Ca2Pd2Sn (Fdd2), 119Sn Mössbauer spectrum by r2SCAN meta-GGA => isomeric shift of Sn referred to CaSnO<sub>3</sub> or SnO<sub>2</sub> 1.68 mm/s, electric quadrupole splitting at the tin nucleus -0.25 mm/s, Sn-site V<sub>zz</sub> 2.73 ×10²¹ V/m², asymmetry parameter η of the Sn EFG tensor 0.85
VPt<sub>9</sub>Sn<sub>2</sub> (P4/mmm), Mössbauer hyperfine parameters of 119Sn by r2SCAN meta-GGA => isomeric shift of Sn referred to CaSnO<sub>3</sub> or SnO<sub>2</sub> 1.40 mm/s, electric quadrupole splitting at the tin nucleus -0.12 mm/s, Sn-site V<sub>zz</sub> 1.50 ×10²¹ V/m², asymmetry parameter η of the Sn EFG tensor 0.00
ErAuSn (P6<sub>3</sub>mc), Mössbauer hyperfine parameters of 119Sn by r2SCAN meta-GGA => isomeric shift of Sn referred to CaSnO<sub>3</sub> or SnO<sub>2</sub> 1.66 mm/s, electric quadrupole splitting at the tin nucleus -0.71 mm/s, Sn-site V<sub>zz</sub> 8.54 ×10²¹ V/m², asymmetry parameter η of the Sn EFG tensor 0.00
Pt<sub>9</sub>ZnSn<sub>2</sub> (P4/mmm), Mössbauer hyperfine parameters of 119Sn by r2SCAN meta-GGA => isomeric shift of Sn referred to CaSnO<sub>3</sub> or SnO<sub>2</sub> 1.45 mm/s, electric quadrupole splitting at the tin nucleus -0.08 mm/s, Sn-site V<sub>zz</sub> 1.00 ×10²¹ V/m², asymmetry parameter η of the Sn EFG tensor 0.00
La<sub>4</sub>SnSbSe<sub>2</sub> (P2/m), Mössbauer hyperfine parameters of 119Sn by r2SCAN+rVV10 => isomeric shift of Sn referred to CaSnO<sub>3</sub> or SnO<sub>2</sub> 1.99 mm/s, electric quadrupole splitting at the tin nucleus -0.07 mm/s, Sn-site V<sub>zz</sub> 0.78 ×10²¹ V/m², asymmetry parameter η of the Sn EFG tensor 0.43
C<sub>8</sub>H<sub>12</sub>Cl<sub>6</sub>N<sub>6</sub>O<sub>2</sub>Sn (P-1), Mössbauer hyperfine parameters of 119Sn by r2SCAN+rVV10 => isomeric shift of Sn referred to CaSnO<sub>3</sub> or SnO<sub>2</sub> 0.65 mm/s, electric quadrupole splitting at the tin nucleus -0.25 mm/s, Sn-site V<sub>zz</sub> 2.84 ×10²¹ V/m², asymmetry parameter η of the Sn EFG tensor 0.69
TlInSnBr6 (P312), 119Sn Mössbauer spectrum by r2SCAN+rVV10 => isomeric shift of Sn referred to CaSnO<sub>3</sub> or SnO<sub>2</sub> 4.27 mm/s, electric quadrupole splitting at the tin nucleus -0.13 mm/s, Sn-site V<sub>zz</sub> 1.60 ×10²¹ V/m², asymmetry parameter η of the Sn EFG tensor 0.00
Sr6Sn2O (P21/c), 119Sn Mössbauer spectrum by r2SCAN meta-GGA => isomeric shift of Sn referred to CaSnO<sub>3</sub> or SnO<sub>2</sub> 1.81 mm/s, electric quadrupole splitting at the tin nucleus 0.30 mm/s, Sn-site V<sub>zz</sub> -3.24 ×10²¹ V/m², asymmetry parameter η of the Sn EFG tensor 0.84
GaSnBr<sub>3</sub> (R3c), Mössbauer hyperfine parameters of 119Sn by r2SCAN+rVV10 => isomeric shift of Sn referred to CaSnO<sub>3</sub> or SnO<sub>2</sub> 3.83 mm/s, electric quadrupole splitting at the tin nucleus 0.77 mm/s, Sn-site V<sub>zz</sub> -9.27 ×10²¹ V/m², asymmetry parameter η of the Sn EFG tensor 0.00
Mg3Ga2Sn2 (C2/m), 119Sn Mössbauer spectrum by r2SCAN meta-GGA => isomeric shift of Sn referred to CaSnO<sub>3</sub> or SnO<sub>2</sub> 2.01 mm/s, electric quadrupole splitting at the tin nucleus -0.25 mm/s, Sn-site V<sub>zz</sub> 2.92 ×10²¹ V/m², asymmetry parameter η of the Sn EFG tensor 0.33
LuIn2Sn (P4/mmm), 119Sn Mössbauer spectrum by r2SCAN meta-GGA => isomeric shift of Sn referred to CaSnO<sub>3</sub> or SnO<sub>2</sub> 2.35 mm/s, electric quadrupole splitting at the tin nucleus -1.75 mm/s, Sn-site V<sub>zz</sub> 21.1 ×10²¹ V/m², asymmetry parameter η of the Sn EFG tensor 0.00
RhPtSn<sub>2</sub> (P-3m1), Mössbauer hyperfine parameters of 119Sn by r2SCAN meta-GGA => isomeric shift of Sn referred to CaSnO<sub>3</sub> or SnO<sub>2</sub> 1.76 mm/s, electric quadrupole splitting at the tin nucleus -0.58 mm/s, Sn-site V<sub>zz</sub> 7.01 ×10²¹ V/m², asymmetry parameter η of the Sn EFG tensor 0.00
Ca<sub>2</sub>MnSnCl<sub>8</sub> (P2/m), Mössbauer hyperfine parameters of 119Sn by r2SCAN+rVV10 => isomeric shift of Sn referred to CaSnO<sub>3</sub> or SnO<sub>2</sub> 4.40 mm/s, electric quadrupole splitting at the tin nucleus -0.29 mm/s, Sn-site V<sub>zz</sub> 3.38 ×10²¹ V/m², asymmetry parameter η of the Sn EFG tensor 0.36
Mg<sub>5</sub>InSn<sub>3</sub> (P6<sub>3</sub>/mcm), Mössbauer hyperfine parameters of 119Sn by r2SCAN meta-GGA => isomeric shift of Sn referred to CaSnO<sub>3</sub> or SnO<sub>2</sub> 2.27 mm/s, electric quadrupole splitting at the tin nucleus 0.73 mm/s, Sn-site V<sub>zz</sub> -8.68 ×10²¹ V/m², asymmetry parameter η of the Sn EFG tensor 0.30
Ba<sub>2</sub>BiSnS<sub>5</sub> (Cmc2<sub>1</sub>), Mössbauer hyperfine parameters of 119Sn by r2SCAN+rVV10 => isomeric shift of Sn referred to CaSnO<sub>3</sub> or SnO<sub>2</sub> 2.32 mm/s, electric quadrupole splitting at the tin nucleus 1.09 mm/s, Sn-site V<sub>zz</sub> 11.4 ×10²¹ V/m², asymmetry parameter η of the Sn EFG tensor 0.98
Ba<sub>13</sub>Sn<sub>8</sub>Si<sub>6</sub>P<sub>22</sub> (I-42m), Mössbauer hyperfine parameters of 119Sn by r2SCAN+rVV10 => isomeric shift of Sn referred to CaSnO<sub>3</sub> or SnO<sub>2</sub> 2.46 mm/s, electric quadrupole splitting at the tin nucleus 1.44 mm/s, Sn-site V<sub>zz</sub> -17.1 ×10²¹ V/m², asymmetry parameter η of the Sn EFG tensor 0.30
Sc2Rh4GaSn (R-3m), 119Sn Mössbauer spectrum by r2SCAN meta-GGA => isomeric shift of Sn referred to CaSnO<sub>3</sub> or SnO<sub>2</sub> 1.34 mm/s, electric quadrupole splitting at the tin nucleus -0.10 mm/s, Sn-site V<sub>zz</sub> 1.18 ×10²¹ V/m², asymmetry parameter η of the Sn EFG tensor 0.00
Ti<sub>2</sub>AlSn (I-4m2), Mössbauer hyperfine parameters of 119Sn by r2SCAN meta-GGA => isomeric shift of Sn referred to CaSnO<sub>3</sub> or SnO<sub>2</sub> 1.64 mm/s, electric quadrupole splitting at the tin nucleus -1.26 mm/s, Sn-site V<sub>zz</sub> 15.2 ×10²¹ V/m², asymmetry parameter η of the Sn EFG tensor 0.00
HgSnSe (R3m), Mössbauer hyperfine parameters of 119Sn by r2SCAN+rVV10 => isomeric shift of Sn referred to CaSnO<sub>3</sub> or SnO<sub>2</sub> 3.01 mm/s, electric quadrupole splitting at the tin nucleus 1.18 mm/s, Sn-site V<sub>zz</sub> -14.3 ×10²¹ V/m², asymmetry parameter η of the Sn EFG tensor 0.00
Ca<sub>3</sub>AuIn<sub>3</sub>Sn<sub>2</sub> (P-62m), Mössbauer hyperfine parameters of 119Sn by r2SCAN meta-GGA => isomeric shift of Sn referred to CaSnO<sub>3</sub> or SnO<sub>2</sub> 1.97 mm/s, electric quadrupole splitting at the tin nucleus 1.77 mm/s, Sn-site V<sub>zz</sub> -21.4 ×10²¹ V/m², asymmetry parameter η of the Sn EFG tensor 0.00
Sr<sub>2</sub>GaSn (P2<sub>1</sub>/m), Mössbauer hyperfine parameters of 119Sn by r2SCAN meta-GGA => isomeric shift of Sn referred to CaSnO<sub>3</sub> or SnO<sub>2</sub> 1.90 mm/s, electric quadrupole splitting at the tin nucleus -0.49 mm/s, Sn-site V<sub>zz</sub> 5.75 ×10²¹ V/m², asymmetry parameter η of the Sn EFG tensor 0.35
LaPtSnH2 (P63/mmc), 119Sn Mössbauer spectrum by r2SCAN meta-GGA => isomeric shift of Sn referred to CaSnO<sub>3</sub> or SnO<sub>2</sub> 1.77 mm/s, electric quadrupole splitting at the tin nucleus -1.08 mm/s, Sn-site V<sub>zz</sub> 13.0 ×10²¹ V/m², asymmetry parameter η of the Sn EFG tensor 0.00
YPtSn (P-62m), Mössbauer hyperfine parameters of 119Sn by r2SCAN meta-GGA => isomeric shift of Sn referred to CaSnO<sub>3</sub> or SnO<sub>2</sub> 1.63 mm/s, electric quadrupole splitting at the tin nucleus -0.66 mm/s, Sn-site V<sub>zz</sub> 7.54 ×10²¹ V/m², asymmetry parameter η of the Sn EFG tensor 0.57
Cu<sub>5</sub>Sn (C2), Mössbauer hyperfine parameters of 119Sn by r2SCAN meta-GGA => isomeric shift of Sn referred to CaSnO<sub>3</sub> or SnO<sub>2</sub> 1.47 mm/s